When Ga₂Al₃Sb₅ (Imm2) is calculated with PET-OMAD-S+D3(BJ) (machine-learned potential), the unit cell volume is 558.5 Å³, the number of atoms in the cell is 20 and the volume per atom is 27.92 Å³.